* TlAlGeSiO6 in I41/a: r2SCAN meta-GGA formation enthalpy -2.44 eV/atom
* monoclinic Ba₂CoSi₂O₇: r²SCAN+U formation enthalpy -3.00 eV/atom
* Ti2Cr7FeAs6S2 in P-1: GGA-PBEsol formation enthalpy -0.44 eV/atom
* NaCeTi₂O₆ in Pmn2₁: r²SCAN+U formation enthalpy -3.32 eV/atom
* TaTi₂S₄Se₂ in P3m1: HSE06+D3(BJ) (remark: doubtful: it includes the strain energy of another functional's geometry) formation enthalpy -1.21 eV/atom
* MgZr₈ in P6/mmm: r2SCAN meta-GGA formation enthalpy 0.02 eV/atom
* PrFeO₄ in P2₁/c: r2SCAN meta-GGA formation enthalpy -2.26 eV/atom
* Ga₄NAs₂P in P3m1: GGA-PBEsol formation enthalpy -0.18 eV/atom
* boron sulfide in Cc: r2SCAN meta-GGA formation enthalpy -0.42 eV/atom; vs experiment: B2S3 (phase not stated): formation enthalpy -240.6 kJ/mol, or -0.4987 eV/atom (298 K)
* Ni₄GeSi in P4/mmm: GGA-PBEsol formation enthalpy -0.32 eV/atom
* LiCu₂F₆ in P321: GGA-PBEsol (remark: doubtful) formation enthalpy -1.75 eV/atom
* Be₂Hf in P6/mmm: MS0 (remark: doubtful: it includes the strain energy of another functional's geometry) formation enthalpy -0.17 eV/atom